First-principles data

- Lu5Se4O (I4/mmm): SevenNet-l3i5 (machine-learned potential) unit cell volume 417.7 Å³, number of formula units Z 2
- Rh-Cu compound RhCu (#221): HSE unit cell volume 25.80 Å³, number of formula units Z 1
- Cs2AuScH6 (Cm): PET-OMat-S (machine-learned potential) unit cell volume 458.4 Å³, number of atoms in the cell 20
- potassium indium selenide (KInSe) (#63): GGA-PBEsol unit cell volume 369.4 Å³, number of atoms in the cell 12